Computed values

Formula  Space group  Theory  Conventional cell volume [Å³]  Number of atoms in the cell
Ag2 In1 Mg1  P6_3/mmc, #194  r2SCAN  157.4  8
AgZn2InSe4  I-42m  r2SCAN  404.0  16